Calculated properties

compound	space group	case	functional	remark	result
LiAgCuBr4	Imma	-	r2SCAN+U+rVV10	-	average partial charge on lithium by Bader partitioning 0.91 e; average partial charge on silver by Bader partitioning 0.55 e; average partial charge on copper by Bader partitioning 0.79 e; average partial charge on bromine by Bader partitioning -0.56 e
Cd2In3AlO8	R-3m	-	PBE0	-	calculated band gap E_g 3.4 eV
monoclinic Sr2GaWO6	P2_1/c	-	r2SCAN+U	-	magnetic Curie temperature 18 K; mean-field transition temperature T_MF 23 K; paramagnetic Curie temperature θ_p 23 K; bandwidth of spin-wave excitations 24 meV; quadratic spin-wave dispersion coefficient 59 meV Å²; exchange stiffness constant A_ex 0.19 pJ/m
rhombohedral BaSnF6(10-10) deposited on cubic LaAlO3(100)	-	-	r2SCAN+rVV10	-	work per unit area to separate the interface into two free surfaces 1.79 J/m²; shortest interfacial contact distance 1.82 Å; interface dipole 0.433 eV
Ba2GeS3F2	Pnma	-	DFT-r2SCAN	-	elastic tensor component C44 23.2 GPa; elastic tensor component C55 23.8 GPa; elastic tensor component C66 30.3 GPa
monoclinic zirconium oxide	-	C atom occupying an O lattice site (C_O), site 4e at 0.43 0.17 0.66	r2SCAN with HSE06 band edges	further charges may be stable	N_unpaired (q = +4) 0.00; N_unpaired (q = +3) 1; N_unpaired (q = +1) 1; N_unpaired (q = -1) 1; N_unpaired (q = -2) 0.00
stannite Cu2HgSnSe4	-	-	r2SCAN with spin–orbit coupling	The undoped crystal's own electrons and holes change the coefficient by 10 μV/K or more up to 10¹⁹ per cm³ at 300 K, up to 10²⁰ at 600 K and up to 10²⁰ at 900 K, and the second set's often at heavier doping and lower temperature too. Those values, of which some even have their sign reversed, hang on the gap, and on giving electrons and holes the same relaxation time. r2SCAN can close a real gap	intrinsic Seebeck coefficient along the a axis at 300 K -58 uV/K; intrinsic Seebeck coefficient along the a axis at 600 K -76 uV/K; intrinsic Seebeck coefficient along the a axis at 900 K -73 uV/K; undoped c-axis Seebeck coefficient at 300 K -62 uV/K; undoped c-axis Seebeck coefficient at 600 K -72 uV/K; undoped c-axis Seebeck coefficient at 900 K -72 uV/K
orthorhombic Ca2ZnAsN	Imma	-	DFT-HSE06	-	calculated band gap E_g 0.0 eV
tetragonal Ag2HgCl4	I-42m	-	r2SCAN+rVV10	-	E(VB) − E(VB−1) 0.00 eV
chalcopyrite silver aluminum disulfide(101) surface	-	Ag-terminated, with S beneath, from the bulk band edges	DFT-HSE06	-	valence band maximum below the vacuum level 6.6 eV
C5H5AgO4	P21	-	r2SCAN+rVV10	-	E(VB) − E(VB−1) 0.00 eV
orthorhombic HfSi(001) deposited on tetragonal TaO2(110)	-	-	r2SCAN+rVV10	-	work per unit area to separate the interface into two free surfaces 2.03 J/m²; shortest interfacial contact distance 2.00 Å; Φ(HfSi) − Φ(TaO2) 0.15 eV
hexagonal Ce2In(11-20) surface	P6_3/mmc	5.4 Å film	DFT-PBEsol	-	specific surface energy 0.8 J/m²
Rb2KAu3Bi2	R-3m	at 2 GPa	DFT-HSE06	-	frequency of the lowest Γ-point optical mode (negative values denote imaginary frequencies) 31.97 cm^-1
LaPdGa2Si	Imm2	-	DFT-r2SCAN	-	modulus of rigidity (G) 47.3 GPa; modulus of elasticity in tension 123 GPa; negative ratio of transverse to axial strain 0.30; mass density 7.22 g/cm³; bulk modulus −V(∂P/∂V) 102 GPa
monoclinic Mg8Ag2Au	C2/m	-	DFT-r2SCAN	-	Fermi-level density of states 0.31 per eV per atom
trigonal Nb4Ti2Mo3	P-3m1	-	DFT-PBEsol	-	frequency of the lowest Γ-point optical mode (negative values denote imaginary frequencies) 105.3 cm^-1; basal-plane ρ_e-ph at 300 K 33.93 uOhm cm; phonon resistivity ρ_ph parallel to c at T = 300 K 32.49 uOhm cm; electron-phonon coupling constant λ 0.842; 300 K electron mean free path 2.559 nm
monoclinic CdSnAsP(22-3) surface	Cc	-	DFT-r2SCAN	-	specific surface energy 0.7 J/m²
Ru4PtAl5	P4/mmm	-	DFT-HSE06	doubtful: it includes the strain energy of another functional's geometry	ΔE_f -0.9 eV/atom
orthorhombic ordered Ba1.5Sr1.5Pd2	Amm2	-	DFT-r2SCAN	-	450 nm reflectance 43 %; 550 nm reflectance 50 %; 633 nm reflectance 46 %; 650 nm reflectance 46 %
rhombohedral calcium titanium oxide(10-14) surface	R3c	-	DFT-r2SCAN	-	specific surface energy 1.3 J/m²
tetragonal Ir2Pt(100) surface	I4/mmm	9.6 Å film	DFT-PBEsol	-	work function φ 5.1 eV
trigonal Ti4Sn2CO	P-3m1	-	DFT-r2SCAN	-	L* value 76; colour parameter a* -1; color parameter b* 1; colour coordinate C* (CIELAB) 2
Na2CaZnBi2	Pmc21	-	r2SCAN+rVV10	-	fraction of incident sunlight absorbed by an opaque specimen 59 %; daylight transmission at 10 nm thickness 25 %; hyperbolic spectral bandwidth Δ(ħω) 0.00 eV; average interband ε₂ between 800 and 2500 nm 3.3